At the hybrid DFT (HSE06) level, the (B_Al + B_Al) complex in wurtzite aluminum nitride (remark: some electrons of B_Al–B_Al(-2) may be the host's own) shows a pairing energy for (B_Al–B_Al)′′ from B_Al^{×} + B_Al^{×} + 2 e⁻ (isolated defects minus complex) of 0.83 eV.

At the hybrid DFT (HSE06) level, the (Al_Si + P_Si) complex in β-silicon carbide (remark: Al_Si(0) may not be converged) shows a pairing energy for p-type limit, E_F = E_v (isolated defects minus complex) of 0.26 eV and a pairing energy for neutral pair from neutral constituents (isolated defects minus complex) of 2.48 eV.

According to hybrid DFT (HSE06), the (Ca_Zr + La_Zr) complex in monoclinic zirconium oxide has a pairing energy for E_F = E_v + E_g/2 (isolated defects minus complex) of -0.23 eV and a pairing energy for n-type limit, E_F = E_c (isolated defects minus complex) of -0.23 eV.

According to DFT (r2SCAN), the (S_O + S_O) complex in m-hafnium dioxide (remark: the host may rearrange around S_O–S_O(+8); S_O–S_O(+8) may not be converged; a level of S_O–S_O may be missing) has a pairing energy for (S_O–S_O)^{••••••••} from S_O^{••••} + S_O^{••••} (isolated defects minus complex) of -1.54 eV.